Simulation summary

compound; space group; method; net moment without 4f moments [μB per formula unit]; magnetisation without 4f moments [T]; spin polarisation at Fermi level percent without 4f moments
Cs3Dy2US6; C2/m, monoclinic; r2SCAN+rVV10; 3; 0.10; 87